r2SCAN-L predicts that PdPtCo2 in P4/mmm (collinear AFM, moments changing sign from one (100) plane to the next) has a mean density of states in a window of roughly ±0.4 eV centred on EF of 1.122 states/eV per atom and a maximum atom-resolved spin moment of 1.901 Bohr magnetons.
DFT-r2SCAN predicts that Te incorporated on the Se sublattice (site 4 of 7) in W3TaSSe7 in Cm (x_Te = 7.14%) (remark: doubtful: the cells may differ in a second way, such as a distortion that only some of them made, so their differences needn't come from the stated change) has a mean density of states in a window of roughly ±0.4 eV centred on EF of 0.209 states/eV per atom.
DFT-HSE06 gives Ce incorporated on the Ti sublattice in TiS in P63/mmc (1 of 18 replaced) a mean density of states in a window of roughly ±0.4 eV centred on EF of 0.449 states/eV per atom.
HSEsol predicts that the neutral Mg self-interstitial in InSc2Mg in Pmmm (cell size N_atoms = 32) has a mean density of states in a window of roughly ±0.4 eV centred on EF of 0.560 states/eV per atom.